Simulation summary

Formula  Space group  Functional  Result
Mg$_3$Pd$_5$Ag  P6$_3$/mcm  DFT (r2SCAN)  volume-normalised absorption cross-section of a small spherical particle in water over 400–700 nm 23 μm²/μm³; volume-normalised absorption cross-section of a small spherical particle in water over 700–1350 nm 5.6 μm²/μm³
ScHf$_2$Pd$_3$  Imma  DFT (r2SCAN)  Fermi-level DOS projected onto Sc 3d orbitals (per eV per Sc atom) 1.12; Fermi-level DOS projected onto Hf 5d orbitals (per eV per Hf atom) 1.01; Fermi-level DOS projected onto Pd 4d orbitals (per eV per Pd atom) 0.23